Calculated properties

Compound, Symmetry, Case, Method, Remark, Net spin moment of the cell [μB], Largest spin moment on one atom [μB]
trigonal CsFeMo₂O₈, #147, "neutral Mo vacancy, 36-atom cell", r²SCAN+rVV10, not the ground state, 15, 4.032
tetragonal FeNi₂InC, #123, "neutral In vacancy, 30-atom cell", PBEsol, not the ground state; doubtful: two programs disagree under PBEsol, 0.040, 1.098